Crystal  Space group  Functional  Result
barium gold phosphide Ba$_{3}$Au$_{4}$P$_{2}$  C2/m  r2SCAN+rVV10  intraband plasma frequency 3.36 eV; √⟨v_F²⟩ 7.82 ×10⁵ m/s; ρλ 35.0 ×10⁻¹⁶ Ω m²; lowest plasma frequency ω$_{p}$ 0.69 eV; largest principal plasma frequency 4.57 eV; ρ × λ (best axis) 20.2 ×10⁻¹⁶ Ω m²
Mo-Pd-Cu compound MoPd$_{3}$Cu$_{2}$  P4/mmm  r²SCAN  intraband plasma frequency 5.54 eV; √⟨v_F²⟩ 5.07 ×10⁵ m/s; ρλ 9.29 ×10⁻¹⁶ Ω m²; lowest plasma frequency ω$_{p}$ 5.05 eV; largest principal plasma frequency 5.77 eV; ρ × λ (best axis) 8.67 ×10⁻¹⁶ Ω m²
Cr-Ni-Ga compound Cr$_{4}$Ni$_{15}$Ga  P4/mmm  r²SCAN  intraband plasma frequency 2.91 eV; √⟨v_F²⟩ 1.88 ×10⁵ m/s; ρλ 13.5 ×10⁻¹⁶ Ω m²; lowest plasma frequency ω$_{p}$ 2.04 eV; largest principal plasma frequency 3.27 eV; ρ × λ (best axis) 10.8 ×10⁻¹⁶ Ω m²
Y-Sc-Zn compound YSc$_{3}$Zn$_{4}$  P4/mmm  r²SCAN  intraband plasma frequency 3.84 eV; √⟨v_F²⟩ 3.71 ×10⁵ m/s; ρλ 13.3 ×10⁻¹⁶ Ω m²; lowest plasma frequency ω$_{p}$ 3.40 eV; largest principal plasma frequency 4.04 eV; ρ × λ (best axis) 12.4 ×10⁻¹⁶ Ω m²
yttrium scandium zirconium oxide Y$_{2}$ScZrO  P4/mmm  r²SCAN  intraband plasma frequency 2.35 eV; √⟨v_F²⟩ 2.67 ×10⁵ m/s; ρλ 25.0 ×10⁻¹⁶ Ω m²; lowest plasma frequency ω$_{p}$ 1.97 eV; largest principal plasma frequency 2.52 eV; ρ × λ (best axis) 22.6 ×10⁻¹⁶ Ω m²
Hf-Ni-Pt compound HfNiPt$_{6}$  P4/mmm  r²SCAN  intraband plasma frequency 4.18 eV; √⟨v_F²⟩ 3.26 ×10⁵ m/s; ρλ 10.6 ×10⁻¹⁶ Ω m²; lowest plasma frequency ω$_{p}$ 3.80 eV; largest principal plasma frequency 4.86 eV; ρ × λ (best axis) 7.98 ×10⁻¹⁶ Ω m²
Mg-Ag-Sn compound Mg$_{3}$Ag$_{4}$Sn$_{2}$  C2/m  r²SCAN  intraband plasma frequency 5.00 eV; √⟨v_F²⟩ 9.09 ×10⁵ m/s; ρλ 18.6 ×10⁻¹⁶ Ω m²; lowest plasma frequency ω$_{p}$ 4.67 eV; largest principal plasma frequency 5.22 eV; ρ × λ (best axis) 17.1 ×10⁻¹⁶ Ω m²
CaCuMnTe3  P21/m  r2SCAN+rVV10  intraband plasma frequency 2.30 eV; √⟨v_F²⟩ 3.71 ×10⁵ m/s; ρλ 38.2 ×10⁻¹⁶ Ω m²; lowest plasma frequency ω$_{p}$ 1.08 eV; largest principal plasma frequency 2.88 eV; ρ × λ (best axis) 28.6 ×10⁻¹⁶ Ω m²
Y-Ag-Ga compound Y$_{2}$AgGa$_{3}$  P3m1  r²SCAN  intraband plasma frequency 2.52 eV; √⟨v_F²⟩ 5.05 ×10⁵ m/s; ρλ 41.0 ×10⁻¹⁶ Ω m²; lowest plasma frequency ω$_{p}$ 1.49 eV; largest principal plasma frequency 2.90 eV; ρ × λ (best axis) 32.1 ×10⁻¹⁶ Ω m²
B1 Ge6 Ta10  P$\bar{3}$1m  r²SCAN  intraband plasma frequency 3.15 eV; √⟨v_F²⟩ 3.92 ×10⁵ m/s; ρλ 21.0 ×10⁻¹⁶ Ω m²; lowest plasma frequency ω$_{p}$ 3.03 eV; largest principal plasma frequency 3.20 eV; ρ × λ (best axis) 20.3 ×10⁻¹⁶ Ω m²
La-Y-Mg compound La$_{2}$YMg$_{3}$  P4/mmm  r²SCAN  intraband plasma frequency 2.77 eV; √⟨v_F²⟩ 2.90 ×10⁵ m/s; ρλ 20.8 ×10⁻¹⁶ Ω m²; lowest plasma frequency ω$_{p}$ 2.75 eV; largest principal plasma frequency 2.79 eV; ρ × λ (best axis) 20.5 ×10⁻¹⁶ Ω m²
Li-Pt-Cd compound LiPtCd$_{2}$  Fm$\bar{3}$m  r²SCAN  intraband plasma frequency 7.74 eV; √⟨v_F²⟩ 11.3 ×10⁵ m/s; ρλ 9.59 ×10⁻¹⁶ Ω m²
Ni-Au-Zn compound Ni$_{3}$Au$_{2}$Zn$_{4}$  C2/m  r²SCAN  intraband plasma frequency 5.51 eV; √⟨v_F²⟩ 6.13 ×10⁵ m/s; ρλ 10.5 ×10⁻¹⁶ Ω m²; lowest plasma frequency ω$_{p}$ 4.76 eV; largest principal plasma frequency 6.18 eV; ρ × λ (best axis) 8.97 ×10⁻¹⁶ Ω m²
ScNiZn2  F-43m  r²SCAN  intraband plasma frequency 5.29 eV; √⟨v_F²⟩ 5.16 ×10⁵ m/s; ρλ 9.50 ×10⁻¹⁶ Ω m²
Hf-Co-Al compound HfCoAl$_{3}$  Pnma  r²SCAN  intraband plasma frequency 3.16 eV; √⟨v_F²⟩ 3.28 ×10⁵ m/s; ρλ 16.9 ×10⁻¹⁶ Ω m²; lowest plasma frequency ω$_{p}$ 2.17 eV; largest principal plasma frequency 4.46 eV; ρ × λ (best axis) 8.72 ×10⁻¹⁶ Ω m²
Sc-Tc-Tl compound Sc$_{4}$TcTl$_{3}$  P4/mmm  r²SCAN  intraband plasma frequency 3.83 eV; √⟨v_F²⟩ 4.37 ×10⁵ m/s; ρλ 17.2 ×10⁻¹⁶ Ω m²; lowest plasma frequency ω$_{p}$ 2.82 eV; largest principal plasma frequency 4.25 eV; ρ × λ (best axis) 15.2 ×10⁻¹⁶ Ω m²
scandium copper aluminum germanide Sc$_{3}$CuAl$_{3}$Ge$_{2}$  P$\bar{6}$2m  r²SCAN  intraband plasma frequency 3.55 eV; √⟨v_F²⟩ 4.46 ×10⁵ m/s; ρλ 18.0 ×10⁻¹⁶ Ω m²; lowest plasma frequency ω$_{p}$ 2.90 eV; largest principal plasma frequency 3.83 eV; ρ × λ (best axis) 15.5 ×10⁻¹⁶ Ω m²
yttrium magnesium rhodium boride Y$_{2}$MgRh$_{5}$B$_{2}$  P4/mbm  r²SCAN  intraband plasma frequency 3.84 eV; √⟨v_F²⟩ 4.78 ×10⁵ m/s; ρλ 16.7 ×10⁻¹⁶ Ω m²; lowest plasma frequency ω$_{p}$ 3.34 eV; largest principal plasma frequency 4.69 eV; ρ × λ (best axis) 11.3 ×10⁻¹⁶ Ω m²
Sc-Ni-In compound Sc$_{2}$NiIn  P4/mmm  r²SCAN  intraband plasma frequency 4.80 eV; √⟨v_F²⟩ 5.69 ×10⁵ m/s; ρλ 12.4 ×10⁻¹⁶ Ω m²; lowest plasma frequency ω$_{p}$ 4.44 eV; largest principal plasma frequency 4.97 eV; ρ × λ (best axis) 11.5 ×10⁻¹⁶ Ω m²
B6Fe12Nd  R-3m, No. 166  r²SCAN  intraband plasma frequency 3.04 eV; √⟨v_F²⟩ 2.49 ×10⁵ m/s; ρλ 16.1 ×10⁻¹⁶ Ω m²; lowest plasma frequency ω$_{p}$ 2.97 eV; largest principal plasma frequency 3.20 eV; ρ × λ (best axis) 13.1 ×10⁻¹⁶ Ω m²
La-Y-In-Ga compound LaYInGa  P4mm  r²SCAN  intraband plasma frequency 3.65 eV; √⟨v_F²⟩ 4.76 ×10⁵ m/s; ρλ 20.5 ×10⁻¹⁶ Ω m²; lowest plasma frequency ω$_{p}$ 3.09 eV; largest principal plasma frequency 3.90 eV; ρ × λ (best axis) 18.6 ×10⁻¹⁶ Ω m²
yttrium ruthenium palladium boride YRuPd$_{2}$B  P4/mmm  r²SCAN  intraband plasma frequency 2.29 eV; √⟨v_F²⟩ 4.71 ×10⁵ m/s; ρλ 48.7 ×10⁻¹⁶ Ω m²; lowest plasma frequency ω$_{p}$ 2.19 eV; largest principal plasma frequency 2.47 eV; ρ × λ (best axis) 41.6 ×10⁻¹⁶ Ω m²
Ag-Al-Sn compound Ag$_{6}$AlSn  P4/mmm  r²SCAN  intraband plasma frequency 7.51 eV; √⟨v_F²⟩ 11.3 ×10⁵ m/s; ρλ 10.2 ×10⁻¹⁶ Ω m²; lowest plasma frequency ω$_{p}$ 7.35 eV; largest principal plasma frequency 7.59 eV; ρ × λ (best axis) 10.1 ×10⁻¹⁶ Ω m²
La-Mg-Ru compound LaMgRu  C2/m  r²SCAN  intraband plasma frequency 3.06 eV; √⟨v_F²⟩ 4.31 ×10⁵ m/s; ρλ 24.0 ×10⁻¹⁶ Ω m²; lowest plasma frequency ω$_{p}$ 2.32 eV; largest principal plasma frequency 3.83 eV; ρ × λ (best axis) 16.2 ×10⁻¹⁶ Ω m²